DFT results

formula & symmetry & system & method & remark & result \\
\hline
monoclinic lithium manganese aluminum oxide (Li$_{2}$Mn$_{3}$AlO$_{8}$) & C2/m & - & r²SCAN+U & - & electron mass (at 24° from the normal to the ab plane) 1.7 m_e; electron mass (along b) 1.9 m_e; electron mass (at 4° from [10−1]) 3.7 m_e \\
palmierite-type Ba$_{3}$P$_{2}$O$_{8}$ & - & - & r2SCAN & - & lowest optical phonon at the zone centre (negative if imaginary) 66.84 cm⁻¹; mean lattice thermal conductivity at 300 K 2.005 W/(m K); lattice thermal conductivity across the c axis at 300 K 1.816 W/(m K); lattice thermal conductivity along the c axis at 300 K 2.384 W/(m K); mean lattice thermal conductivity at 300 K with a single isotope of each element 2.011 W/(m K) \\
trigonal potassium lithium scandium fluoride (K$_{3}$Li$_{2}$ScF$_{9}$) & P$\bar{3}$m1 & - & r2SCAN & - & magnetisation 0.059 T; spin polarisation at Fermi level -100 % \\
rhombohedral iron germanide (Fe$_{2}$Ge$_{3}$) & R$\bar{3}$c & - & r2SCAN & - & unscreened plasma energy of free electrons 1.89 eV; least unscreened plasma energy over polarisations 1.57 eV; lowest plasmon 18.38 eV; sunlight absorbed by an opaque piece 49 %; daylight through a 10 nm film 16 %; width of hyperbolic range 0.00 eV \\
tetragonal strontium calcium bismuth oxide (Sr$_{2}$Ca$_{2}$Bi$_{2}$O) & I4/mmm & holes in the valence band & r²SCAN + spin-orbit coupling & The undoped crystal's own electrons and holes change the coefficient by 10 μV/K or more up to 10¹⁸ per cm³ at 900 K, and the second set's often at heavier doping and lower temperature too. Those values hang on the gap, and on giving electrons and holes the same relaxation time. r2SCAN usually makes a gap too narrow. HSE06 gives these bands a gap of 0.75 eV & highest power factor over relaxation time (with a coefficient of at least 100 microvolt per K, 300 K) 5.0 ×10¹⁰ W/(m K² s) \\
orthorhombic Mo$_{2}$NiB$_{2}$ & - & (011) slab, Ni-terminated, with MoB beneath & r2SCAN & - & work function 4.6 eV \\
rhombohedral ytterbium lead phosphide (YbPb$_{2}$P$_{2}$) & R$\bar{3}$m & - & r²SCAN+rVV10 & - & sunlight absorbed by an opaque piece 60 %; daylight through a 10 nm film 36 %; width of hyperbolic range 0.00 eV; mean interband ε2 from 800 to 2500 nm 13 \\
LaMg2In2 & P4/nmm & - & r2SCAN & - & unscreened plasma energy of free electrons 3.76 eV; least unscreened plasma energy over polarisations 2.41 eV; lowest plasmon 11.42 eV; plasmonic quality −ε1/ε2 at 633 nm 0.07; sunlight absorbed by an opaque piece 41 %; daylight through a 10 nm film 21 % \\
chalcopyrite CdSnP2 & I-42d & Cd vacancy & r²SCAN+rVV10 with HSE06 band edges & further charges may be stable & zero phonon line (electron capture at charge +1) 0.67 eV; relaxation energy (electron capture at charge +1) 0.21 eV; mean phonon energy (electron capture at charge +1) 21 meV; lower bound on the Huang Rhys factor (electron capture at charge +1) 9.9; classical barrier to nonradiative capture (electron capture at charge +1) 0.26 eV; emission peak if radiative (electron capture at charge +1) 0.46 eV \\
Sr2PdF6 & Cmce & - & r2SCAN & - & hole mass (along c) 28 m_e; hole mass (along b) 29 m_e \\
tetragonal magnesium zinc nickel oxide (Mg$_{30}$ZnNiO$_{32}$) & P4/mmm & - & r²SCAN+U & - & effective density of valence states at 300 K 1.4e+20 per cm³; distance to the next valence band of its spin 0.00 eV; distance to the valence top of the other spin 0.29 eV \\
MgIrB & P6222 & - & r2SCAN & - & nearest neighbours (B–B) 1.88 Å; nearest neighbours (Ir–B) 2.20 Å; nearest neighbours (Mg–B) 2.45 Å \\
trigonal AlB$_{2}$N$_{3}$ & P3m1 & +1% strain applied along the [11$\bar{2}$0] axis & r2SCAN & - & lattice constant a 2.753 Å; lattice constant c 6.757 Å; density 3.371 g/cm³; mean distance to the nearest neighbour 1.591 Å; shortest distance from N to its first shell of neighbours 1.522 Å; mean transverse strain -0.187 % \\
rhombohedral Sr-Mg-Cu compound SrMgCu$_{2}$ & R$\bar{3}$m & - & HSE06 & - & formation energy -0.1 eV per atom \\
rhombohedral calcium platinum antimonide (Ca$_{2}$Pt$_{3}$Sb) & R$\bar{3}$m & - & r²SCAN+D3(BJ) & - & density of states within about 0.2 eV of the Fermi level 0.403 states/eV per atom \\
triclinic Li$_{2}$Sb$_{4}$S$_{7}$ & P$\bar{1}$ & - & r²SCAN+rVV10 & - & formation energy -0.6 eV per atom \\
rhombohedral UY3Na3S8 & R-3m & - & r²SCAN shifted to the HSE06 gap & - & refractive index at long wavelengths 2.11; electronic permittivity 4.46; refractive index at 589 nm 2.19; birefringence at long wavelengths 0.149; birefringence at 589 nm 0.186; onset of direct absorption at 1 per μm 2.78 eV \\
tetragonal lanthanum iridium platinum silicide (La$_{2}$Ir$_{3}$PtSi$_{4}$) & P$\bar{4}$m2 & - & r2SCAN & metallic, and in good metals electrons carry most of the heat & bulk over shear modulus 2.63; longitudinal sound speed 4.89 km/s; transverse sound speed 2.46 km/s; mean sound speed 2.76 km/s; Debye temperature 315 K; minimum lattice thermal conductivity 0.80 W/(m K) \\
ScPdP & P21/m & - & r2SCAN & - & reflectance (450 nm) 49 %; reflectance (550 nm) 49 %; reflectance (633 nm) 47 %; reflectance (650 nm) 46 % \\
tetragonal Ti-Ni-In compound TiNi$_{2}$In$_{5}$ & I4/mmm & - & r2SCAN & - & volume 18 Å³ per atom \\
tetragonal niobium palladium phosphide (Nb$_{5}$Pd$_{4}$P$_{4}$) & I4/m & (110) slab, NbP-terminated, with Pd beneath and, on the other side, Pd-terminated, with Pd beneath & r2SCAN & - & mean surface energy 1.58 J/m²; mean tensile surface stress averaged over directions 1.9 N/m \\
orthorhombic lanthanum copper scandium selenide (La$_{2}$CuScSe$_{5}$) & Cmc2$_{1}$ & - & r2SCAN & - & electron density of states mass 2.3 m_e; effective density of conduction states at 300 K 8.9e+19 per cm³; distance to the next conduction band 0.27 eV; hole mass 0.65 m_e; hole density of states mass 0.78 m_e; effective density of valence states at 300 K 1.7e+19 per cm³ \\
I41/amd Mo2N(001) on Pnma MoO3(100) & - & - & r²SCAN+rVV10 & - & shortest distance across 1.93 Å; interface dipole -2.92 eV \\
In4(P2S6)3 & P21/c & on the r2SCAN+rVV10 structure & TASK & - & calculated least direct gap 2.70 eV \\